Computed values

## Hg1 Rb6 Se4 in P6$_3$mc
r²SCAN+rVV10 results
volume of the conventional unit cell: 807.8 Å³
number of atoms in the cell: 22

## K3 O4 Rb1 Se1 in R3m
MACE-MPA-0 (machine-learned potential) results
volume of the conventional unit cell (hexagonal axes): 686.0 Å³
number of atoms in the cell: 27

## Pb5S2SeTe2 in R3m
MACE-MPA-0 (machine-learned potential) results
volume of the conventional unit cell (hexagonal axes): 1006 Å³
number of atoms in the cell: 30

## As1 Ba2 Hg1 Sb1 in P2$_1$/m
GGA-PBEsol results
volume of the conventional unit cell (10 atoms): 352.7 Å³
volume per atom: 35.27 Å³

## PtHfIrO6 in P21/c
r²SCAN results
volume of the conventional unit cell (Z = 8): 790.6 Å³

## Cu2InGaS4 in I-42m
r²SCAN results
volume of the conventional unit cell: 317.1 Å³
number of atoms in the cell: 16

## Pd3Hg in I4/mmm
HSE results
volume of the conventional unit cell: 129.4 Å³
number of formula units Z: 2

## Cs1 F2 Lu1 O1 in P4/mmm
r²SCAN+rVV10 results
volume of the conventional unit cell: 85.30 Å³
number of formula units Z: 1

## Al1 F6 K1 Rb2 in Fm$\bar{3}$m
GGA-PBEsol results
volume of the conventional unit cell (Z = 4): 649.1 Å³

## Pb1 Rb2 S4 Zn2 in C2/m
r²SCAN results
volume of the conventional unit cell: 473.6 Å³
number of formula units Z: 2

## Cr1 Si1 in P4/nmm
GGA-PBEsol results
volume of the conventional unit cell: 46.03 Å³
number of atoms in the cell: 4
volume per atom: 11.51 Å³

## Al2 As1 In1 P2 in I$\bar{4}$m2
MACE-MPA-0 (machine-learned potential) results
volume of the conventional unit cell (Z = 2): 280.9 Å³

## BaMnAlF7 in C2/c
r²SCAN+U results
volume of the conventional unit cell (80 atoms): 1034 Å³

## Mg4 S1 Se3 in Pm$\bar{3}$m
PET-OMAD-S+D3(BJ) (machine-learned potential) results
volume of the conventional unit cell: 149.9 Å³
number of formula units Z: 1

## Ge3 La5 in P6$_3$/mcm
GGA-PBEsol results
volume of the conventional unit cell (Z = 2): 465.6 Å³
volume per atom: 29.10 Å³

## Ba2 Sn1 Te3 in Pnma
r²SCAN+rVV10 results
volume of the conventional unit cell: 931.7 Å³
number of formula units Z: 4